DFT results

## triclinic MnTaO4 [P-1]
Boltzmann equation in r2SCAN+U results
remark: without scattering by spins
ratio of κ_ph along the most conductive direction to that along the least conductive (300 K, Boltzmann equation, r²SCAN+U): 2.00
r2SCAN+U BTE phonon thermal conductivity κ_ph in the direction of poorest heat conduction at room temperature: 5.53 W/(m K)
directionally averaged κ_L at room temperature (BTE, r2SCAN+U): 8.50 W/(m K)